r2SCAN gives B2 Pt2 Rb1 (C2/m, #12) a crystallographic density D_x of 7.80 g cm⁻³, an E_compound − E_competing phases of -211 meV/atom, a cohesive energy of 5.33 eV/atom and a density of states at the Fermi level of 0.18 per eV per atom.